We ran DFT-PBEsol on Zr2CSe MAX phase and found that its rise of pressure for each kelvin at fixed volume and 300 K by PBEsol is 3.32 MPa/K and its absolute value of the mean linear thermal expansion at 300 K by PBEsol is 6.8 10⁻⁶/K.